First-principles data

CaNi(CN)2 (R3m)
functional: r²SCAN+rVV10
volume of the unit cell (hexagonal axes, 18 atoms): 232.7 Å³

RbTl2Cu2Br7 (R32)
functional: r²SCAN+rVV10
cell volume (hexagonal axes): 1245 Å³
number of formula units Z: 3
volume per atom: 34.57 Å³

CaSSe4 (Cmcm)
functional: r²SCAN
cell volume (Z = 4): 735.1 Å³

LiPdAl2 (Fm-3m)
functional: HISS
volume of the unit cell (Z = 4): 221.5 Å³

LuFeO3 orthoferrite
functional: GGA-PBE
unit-cell volume: 222.8 Å³
number of formula units Z: 4

Ag5MnCl8 (I-4)
functional: r²SCAN+U+rVV10
volume of the conventional unit cell (28 atoms): 612.6 Å³

BaSrAu2P2 (Imm2)
functional: GGA-PBEsol
unit cell volume: 568.3 Å³
number of atoms in the cell: 24

Li2InSbSe4 (I-4m2)
functional: r²SCAN
conventional cell volume (16 atoms): 357.4 Å³
volume per atom: 22.34 Å³

SrPbTi2O6 (P4/mmm)
functional: GGA-PBE
unit-cell volume: 123.7 Å³
number of atoms in the cell: 10

MgGaAlTe4 (I-4)
functional: HSE
unit cell volume (Z = 2): 457.8 Å³
volume per atom: 32.70 Å³

Ca3SnNb2O9 (P-3m1)
functional: r²SCAN
volume of the unit cell: 194.2 Å³
number of atoms in the cell: 15

Mo3SCl7 (Cm)
functional: r²SCAN+U+rVV10
cell volume V: 520.1 Å³
number of atoms in the cell: 22
volume per atom: 23.64 Å³

B1 GaP
functional: optB88-vdW
volume of the conventional unit cell: 141.2 Å³
number of formula units Z: 4
volume per atom: 17.65 Å³

ordered W0.75Mo0.25 (Pmm2)
functional: GGA-PBEsol
cell volume V (8 atoms): 126.8 Å³

Pr3Cu2CmO8 (P4mm)
functional: r²SCAN
cell volume (14 atoms): 193.6 Å³
volume per atom: 13.83 Å³

Rb3Co2Nb3O12 (P-62m)
functional: PBE+U
cell volume: 320.4 Å³
number of atoms in the cell: 20

Sr2NbO4 (I4/mmm)
functional: SCAN+rVV10
cell volume V: 202.7 Å³
number of formula units Z: 2

Mg2RuGa3 (R-3m)
functional: HSE
volume of the conventional unit cell (hexagonal axes): 297.0 Å³
number of formula units Z: 3
volume per atom: 16.50 Å³

IrSiS (P21/c)
functional: r²SCAN+rVV10
unit cell volume (12 atoms): 189.8 Å³

PdCl2 (C2/c)
functional: HSE06+D3
unit-cell volume (Z = 4): 277.4 Å³

Li11Pt2Au2 (P4/mmm)
functional: r²SCAN
cell volume V (15 atoms): 227.8 Å³
volume per atom: 15.19 Å³

Cs2KCuCl6 (Fm-3m)
functional: r²SCAN+rVV10
volume of the unit cell (Z = 4): 1169 Å³
volume per atom: 29.23 Å³

brownmillerite-type Ca2Al2O5
functional: rigid-ion Morse (force field)
cell volume V: 404.0 Å³
number of formula units Z: 4

K4Ag3NiTe4 (P-42m)
functional: r²SCAN
unit cell volume: 355.8 Å³
number of formula units Z: 1

Sc2Se3 (Fddd)
functional: r²SCAN
conventional cell volume: 1940 Å³
number of atoms in the cell: 80
volume per atom: 24.25 Å³

CuGe2Bi3 (Imm2)
functional: vdW-DF2
volume of the conventional unit cell (Z = 2): 426.2 Å³
volume per atom: 35.52 Å³

HfSn3S8 (P-3m1)
functional: rVV10
unit cell volume (Z = 1): 282.2 Å³
volume per atom: 23.51 Å³

BaLaZn3In (P3m1)
functional: r²SCAN
unit cell volume (6 atoms): 163.1 Å³
volume per atom: 27.19 Å³

Cs3Ag2PuCl9 (P-3m1)
functional: r²SCAN+U
unit cell volume: 460.8 Å³
number of formula units Z: 1

ScAlF6 (R-3)
functional: r²SCAN
unit cell volume (hexagonal axes, Z = 3): 312.2 Å³

Y5Mg2Ni2 (Cmce)
functional: r²SCAN
cell volume V (Z = 4): 922.3 Å³

PtBiAs (P213)
functional: SevenNet-l3i5 (machine-learned potential)
unit cell volume (12 atoms): 268.4 Å³